formula; space group; method; result
RbMg₄P₂As; P4/mmm; HSE06; "cell volume V 201.6 Å³; number of atoms in the cell 8"
MoSeTe; P3̄m1; PBE+D3(BJ); volume of the conventional unit cell (6 atoms) 131.3 Å³
Gd15Cu16SbO48; Cm; HSE06; "cell volume 1765 Å³; number of atoms in the cell 160"
SrMoO₃; C2/m; PET-MAD-S 1.6 (machine-learned potential); "cell volume (Z = 4) 250.3 Å³; volume per atom 12.52 Å³"
CaYCuO₃; P2₁/m; r2SCAN; "conventional cell volume 178.8 Å³; number of atoms in the cell 12"
Cs₂MgZnAg₂S₄; C222; r2SCAN; conventional cell volume (20 atoms) 539.9 Å³
Ga₂BP₃; Imm2; HSE06; conventional cell volume (12 atoms) 204.2 Å³
Hf₃AlC; Cmcm; PBE; "cell volume 348.5 Å³; number of formula units Z 4"